Computed values

rhombohedral magnesium tungsten molybdenum nitride (MgWMo2N6) (space group R3m) by DFT-r2SCAN → unit cell volume (hexagonal axes, 30 atoms) 286.2 Å³, volume per atom 9.540 Å³
CsBrF2 (space group R-3m) by DFT-PBEsol → unit cell volume (hexagonal axes) 369.6 Å³, number of formula units Z 3
hexagonal niobium nitride (NbN) (space group P-62m) by DFT-PBE → unit cell volume (6 atoms) 69.75 Å³
Rh4SiSb3 (space group Pm) by DFT-r2SCAN → unit cell volume 139.9 Å³, number of formula units Z 1, volume per atom 17.49 Å³
orthorhombic Al3 Co2 Ir1 Rh3 Ti3 (space group Imm2) by DFT-r2SCAN → unit cell volume 323.0 Å³, number of atoms in the cell 24
Ti2Ag2ZnF14 (space group C2/m) by SevenNet-l3i5 (machine-learned potential) → unit cell volume (Z = 2) 531.6 Å³
hexagonal As1 La1 N1 Zn1 (space group P63mc) by DFT-PBEsol → unit cell volume (8 atoms) 158.3 Å³
orthorhombic PtCuAl intermetallic (space group Ima2) by SevenNet-0 (machine-learned potential) (remark: doubtful: it relaxed to a cell whose proportions differ from the given one's by over 8%) → unit cell volume 171.3 Å³, number of atoms in the cell 12
monoclinic Al3 As2 Sb1 (space group P2/m) by DFT-r2SCAN → unit cell volume (Z = 2) 240.3 Å³, volume per atom 20.03 Å³
BaCaZr2O6 (space group Cmmm) by DFT-PBE → unit cell volume (20 atoms) 287.8 Å³
3R-LaCuO2 by DFT-r2SCAN → unit cell volume (hexagonal axes, Z = 3) 219.0 Å³, volume per atom 18.25 Å³
Li2GeTeO6 (space group R3) by DFT-r2SCAN → unit cell volume (hexagonal axes) 311.4 Å³, number of formula units Z 3, volume per atom 10.38 Å³
monoclinic ordered BiSbSe1.5Te1.5 (space group C2/m) by PBE+D3(BJ) → unit cell volume (20 atoms) 597.1 Å³, volume per atom 29.85 Å³
triclinic manganese zirconium oxide (MnZr7O16) (space group P1) by DFT-r2SCAN → unit cell volume (Z = 1) 277.2 Å³, volume per atom 11.55 Å³
monoclinic Ba2 Ca2 Ge1 S8 Si1 (space group Pm) by GAM → unit cell volume 368.8 Å³, number of formula units Z 1
CaSc2Au2 (space group P4/mbm) by DFT-r2SCAN → unit cell volume 223.6 Å³, number of formula units Z 2
rock-salt TiN by PBE+D2 → unit cell volume (Z = 4) 76.23 Å³
tetragonal C1 Mg1 N2 (space group I-42d) by DFT-r2SCAN → unit cell volume (32 atoms) 440.3 Å³
MgZr8Al2Pb3SnN4 (space group Pmn21) by DFT-r2SCAN → unit cell volume (38 atoms) 717.8 Å³
cubic CdIn2S4 by r2SCAN+rVV10 → unit cell volume (Z = 8) 1285 Å³
delafossite PdCoO2 (space group R-3m) by DFT-PBE → unit cell volume (hexagonal axes) 126.6 Å³, number of formula units Z 3
monoclinic calcium aluminum phosphide (Ca3Al2P4) (space group C2/c) by DFT-r2SCAN → unit cell volume (Z = 4) 801.4 Å³
tetragonal Br1 I1 Tl1 (space group I-4m2) by r2SCAN+rVV10 → unit cell volume 238.6 Å³, number of formula units Z 2
tetragonal Cu1 O2 P1 (space group I-42d) by DFT-r2SCAN → unit cell volume (16 atoms) 185.2 Å³
cubic Cd4 Se3 Te1 (space group P-43m) by DFT-PBE → unit cell volume 250.3 Å³, number of formula units Z 1
trigonal ordered Cd0.5Hg0.5Te (space group P3m1) by PET-MAD-S 1.6 (machine-learned potential) → unit cell volume 141.6 Å³, number of atoms in the cell 4
triclinic C16H11ClO (space group P1) by r2SCAN+D3(BJ) → unit cell volume 287.4 Å³, number of atoms in the cell 29, volume per atom 9.911 Å³
tetragonal potassium yttrium copper oxide (KYCu2O4) (space group P4/mmm) by DFT-r2SCAN → unit cell volume (Z = 1) 103.9 Å³
Zn3CdSe4 (space group Amm2) by DFT-PBEsol → unit cell volume (16 atoms) 399.8 Å³, volume per atom 24.99 Å³
rock-salt CaO (space group Fm-3m) by PET-MAD-S 1.6+D3(BJ) (machine-learned potential) → unit cell volume (Z = 4) 108.9 Å³
monoclinic ordered Ba0.25Sr0.5Ca0.25Se (space group P2/m) by DFT-r2SCAN → unit cell volume 249.9 Å³, number of atoms in the cell 8
monoclinic ordered PtSb0.5As1.5 (space group P21) by r2SCAN+rVV10 → unit cell volume (12 atoms) 229.3 Å³, volume per atom 19.11 Å³